C10H16N10OS2 (P-1)
functional: r²SCAN+rVV10 shifted to the HSE06 gap
refractive index n (λ → ∞): 1.90
high-frequency dielectric constant: 3.63
optical constant n at 589 nm: 2.03
static electronic birefringence: 0.350
birefringence at 589 nm: 0.508
V_d: 7.4

Ni₂ScSnO₆ (R3, rhombohedral)
functional: HSE06
calculated spin-resolved band gap (one channel): 5.02 eV

amorphous Si76N24 at 2.488 g/cm³
functional: r²SCAN+rVV10
remark: a learned potential made the glass; this method failed its lab check; its conductivities tend to be low
harmonic (Allen-Feldman) thermal conductivity at 600 K: 0.911 W/(m K)

Ba₃Ag₄Au₂ (C2/m, monoclinic)
functional: r²SCAN
unscreened plasma energy of the conduction electrons: 3.74 eV
smallest eigenvalue of the unscreened plasma frequency tensor: 2.99 eV
lowest volume plasmon energy E_p: 7.42 eV
localized surface plasmon resonance quality factor −ε_1/ε_2 at 633 nm: 0.45
solar absorptivity of the opaque material: 46 %
visible transmittance T_vis at a film thickness of 10 nm: 40 %

ZrTe₂ (R3̄m, rhombohedral)
functional: r²SCAN+D3(BJ)
lowest optical phonon frequency at Γ (imaginary shown as negative): 102.0 cm^-1

Cm ScAl3N4(010) [wurtzite (11-20)] on I-42d CuGaS2(101)
functional: r²SCAN+rVV10 with HSE06 band edges
valence band discontinuity ΔE_v (positive if higher in ScAl₃N₄): -1.48 eV
conduction band discontinuity ΔE_c (positive if higher in ScAl₃N₄): 1.38 eV

C₁₆H₂₀B₂N₂ (P1̄, triclinic)
functional: HSE06
calculated min. direct gap: 2.54 eV

Ca₂CrRuO₆ (P2₁/c, monoclinic)
functional: r²SCAN+U
ratio of bulk to shear moduli (K/G): 1.89
longitudinal speed of sound: 7.97 km s⁻¹
shear sound velocity: 4.44 km s⁻¹
average sound speed v_avg: 4.95 km s⁻¹
Debye temperature (Θ_D): 661 K
κ_min: 1.9 W/(m K)

CuPdAsO₆ (P3̄1c, trigonal)
functional: r²SCAN
modulus of rigidity (G): 60.5 GPa
Young's modulus: 162 GPa
Poisson's ratio: 0.34
mass density: 6.32 g/cm^3
bulk modulus of elasticity: 162 GPa
elastic anisotropy (universal index): 2.9

AgGa₃As₂Se₂ (P4̄m2, tetragonal)
functional: r²SCAN
ab-plane hole mass: 0.60 m_e
effective hole mass along the crystallographic c axis: 0.88 m_e

K₂CdO₂ (Pbcn, orthorhombic), (211) slab
functional: r²SCAN
surface energy σ: 0.45 J/m2

Cr (110) in contact with TaN-terminated ε-TaN-structured TaN (0001)
functional: r²SCAN+rVV10
ideal work of separation (W_sep): 3.56 J/m2
W_ad (capped at 2γ_metal): 3.56 J/m2
equilibrium contact angle: 82.2 deg
film–substrate separation: 1.74 Å

Sr2PbSnSe4 (P2/m)
functional: r²SCAN+rVV10
principal EFG component V_zz at the Pb site: 0.61 ×10²¹ V/m²
asymmetry parameter of the electric field gradient at Pb: 0.13
principal EFG component V_zz at the Sn site: 0.41 ×10²¹ V/m²
asymmetry parameter of the electric field gradient at Sn: 0.13

InAlB₂As₄ (Pmm2, orthorhombic)
functional: PET-OMat-S (machine-learned potential)
remark: without LO-TO splitting
highest Γ-point phonon frequency: 569 cm^-1

LiHI₃ (P1̄, triclinic)
functional: r²SCAN+rVV10
average Bader volume of Li: 4.3 Å^3
average Bader volume of H: 6.8 Å^3
average Bader volume of I: 47.4 Å^3

ZrW₅Mo₆ (Immm, orthorhombic)
functional: r²SCAN
average Bader volume of Zr: 12.8 Å^3
average Bader volume of W: 17.1 Å^3
average Bader volume of Mo: 15.9 Å^3

La2Sb (I4/mmm), (100) surface, 4.6 Å film
functional: PET-MAD-S 1.6 (machine-learned potential)
surface energy σ: 0.83 J/m2

VSiO₂ (R3̄m, rhombohedral)
functional: mBEEF
remark: doubtful: it includes the strain energy of another functional's geometry
E_form: -1.76 eV/atom

BaCuAuF₆ (C2, monoclinic)
functional: r²SCAN+D3(BJ)
magnetic moment: 0.00 Bohr magnetons per atom

LiBaAgGeS4 (I-4), at 300 K
functional: r²SCAN
median MFP of heat-carrying phonons: 23 nm
median group velocity v_g of the heat carriers: 2.1 km s⁻¹
median lifetime of heat-carrying phonons: 11 ps

VRuP (P-62m)
functional: r²SCAN
magnetic moment: 0.00 Bohr magnetons per atom

NaTlZn₂Br₆ (C2/c, monoclinic)
functional: r²SCAN+rVV10
centre of gravity of the occupied Br 4p states with respect to the top of the valence band: -1.90 eV

ScWC₂ (P6₃/mmc, hexagonal)
functional: r²SCAN
N(E_F) including spin-orbit coupling: 0.72 per eV per atom
cohesive energy with SOC: 7.15 eV/atom

C14 WBe2 (P63/mmc)
functional: r²SCAN
bulk elastic modulus: 228 GPa

CdInPSe (R3m, rhombohedral)
functional: Boltzmann equation in r²SCAN+rVV10
off-diagonal fraction κ_OD/κ_L at room temperature (BTE, r2SCAN): 0.55 %
lattice thermal conductivity anisotropy κ_max/κ_min at room temperature (dispersion-corrected r2SCAN): 1.17
lattice thermal conductivity along the least conductive direction at room temperature (dispersion-corrected r2SCAN): 8.70 W/(m K)
mean phonon Γ/ω (r2SCAN+vdW, 300 K): 1.5 %
average lattice thermal conductivity at room temperature from the Boltzmann transport equation with r2SCAN: 9.67 W/(m K)

In3AlSb4 (I-42m), C on Sb's site, in the growth that favours it most
functional: r²SCAN+rVV10 with HSE06 band edges
charge-state 0 formation energy (E_F at the VB maximum): 3.05 eV
charge-state -1 formation energy (E_F at the VB maximum): 3.07 eV

KAuI₄ (P2₁/c, monoclinic)
functional: r²SCAN+rVV10
m_e* (DOS): 0.39 m_e
N_C (300 K): 6.2e+18 cm⁻³
energy separation to the next conduction band: 0.46 eV
hole effective mass m_h*: 2.1 m_e
hole density-of-states effective mass: 2.6 m_e
valence band effective density of states N_v at room temperature: 1.1e+20 cm⁻³

orthorhombic LaFeO₃ (100) covered by rhombohedral LaAlO₃ (101̄4)
functional: r²SCAN+rVV10 with HSE06 band edges
valence band discontinuity ΔE_v (positive if higher in LaAlO₃): -0.869 eV
conduction band discontinuity ΔE_c (positive if higher in LaAlO₃): 0.717 eV

Zn₃BeO₄ (Pmn2₁, orthorhombic)
functional: r²SCAN
average longitudinal optical (LO) phonon energy: 77 meV

glassy B₂₅Fe₅₇P₁₈
functional: r²SCAN
remark: a learned potential made the glass; this method failed its lab check
vibrational thermal conductivity κ_vib (300 K): 0.75 W/(m K)

Sr8GaRh3O16 (I-42m)
functional: r²SCAN
E_form: -2.31 eV/atom

Cs2NaNpCl6 (I4/m)
functional: r²SCAN+rVV10
ab-plane hole mass: 32 m_e
effective hole mass along the crystallographic c axis: 29 m_e